compound, symmetry, functional, cell volume per atom [Å^3/atom]
TaMgLiO4, Imma, r2SCAN meta-GGA, 11.3
Pa3NaO8, Pm-3m, r2SCAN+rVV10, 12.7
Cs2Rb5Tl2Br9, Amm2, r2SCAN+rVV10, 44.6
ZnBeS2, P-4m2, DFT (PBE), 17.2
CsCuMn3S4, Ima2, DFT (PBE), 26.0
BaBrO4Cl, Cm, r2SCAN meta-GGA, 17.9
CuTlIn3, P4/nmm, r2SCAN meta-GGA, 24.2
ordered K0.5Li0.5SbO3, P-31m, HSE06 hybrid DFT, 15.2